Simulation summary

At the r2SCAN+U level, ErCrO3 in Pnma shows a second-order elastic constant C44 of 92.3 GPa, a second-order elastic constant C55 of 126 GPa and a second-order elastic constant C66 of 127 GPa.